Simulation summary

DFT-r2SCAN run on ordered Mg₀.₅Cd₀.₅Se₀.₅S₀.₅ (space group Pmm2), -1.5% biaxial strain in the (001) plane finished: lowest optical phonon at the zone centre (negative if imaginary) = 40.89 cm⁻¹
DFT-PBEsol run on CuNb₃O₈ (space group P1̄) finished: formation energy = -2.40 eV per atom
DFT-HSE06 run on CeAg3I8 (space group R-3m) finished: calculated band gap = 0.00 eV
DFT-r2SCAN run on BaTiTeO₆ (space group P312) finished: elastic constant (C11) = 209 GPa, elastic constant (C12) = 105 GPa, elastic constant (C13) = 52.2 GPa, elastic constant (C33) = 110 GPa, elastic constant (C44) = 35.2 GPa, elastic constant (C15) = -17.8 GPa
r2SCAN+SOC run on NdFeSi₃ (space group Fmm2) finished: magnetic moment = 0.64 μB per atom
r2SCAN+U run on TiVO₄ (space group Cmmm) finished: formation energy = -2.86 eV per atom
r2SCAN+rVV10 run on InSiSe3 (space group C2/m) finished: elastic constant (C46) = 2.8 GPa
DFT-r2SCAN run on zinc-blende ZnSe, migration of the La interstitial, q = +3 finished: migration barrier (in all three dimensions) = 0.56 eV
DFT-r2SCAN run on Y₂MgCu₃ (space group P3̄m1) finished: colour CIELAB (L*) = 76, colour CIELAB (a*) = 1, colour CIELAB (b*) = 19, colour CIELAB (C*) = 19
r2SCAN+U run on K₂Fe(SO₄)₂·2H₂O (space group P1̄) finished: elastic constant (C24) = 6.1 GPa, elastic constant (C25) = -0.7 GPa, elastic constant (C26) = -0.5 GPa, elastic constant (C34) = 3.3 GPa, elastic constant (C35) = -4.7 GPa, elastic constant (C36) = -1.7 GPa
r2SCAN+U run on NiIrF₆ (space group R3̄) finished: field gradient's asymmetry (Ni) = 0.00, field gradient Vzz (F) = 18.1 ×10²¹ V/m², field gradient's asymmetry (F) = 0.12
DFT-r2SCAN run on PrZr3F15 (space group R3m) (remark: 4f levels left out) finished: gap slope with pressure = 65.5 meV/GPa, calculated gap slope with log volume = -5.35 eV, calculated least direct gap slope with log volume = -5.12 eV, hydrostatic bulk modulus = 81.7 GPa